Simulation summary

1. orthorhombic GaGe₂Sb (space group Pmma): r2SCAN+rVV10 magnetic moment 0.00 Bohr magnetons per atom
2. rhombohedral Ba₂NiIrO₆ (space group R3̄m): DFT (r2SCAN) (remark: the magnetic order is undecided) magnetic moment 0.30 Bohr magnetons per atom
3. tetragonal Tl₂MnSiSe₄ (100) surface (space group I4̄2m), 7.9 Å slab: HISS (remark: not the ground state) magnetic moment 0.62 Bohr magnetons per atom
4. tetragonal Rb₂AgCu₂F₇ (space group I4/mmm): r2SCAN+U magnetic moment 0.00 Bohr magnetons per atom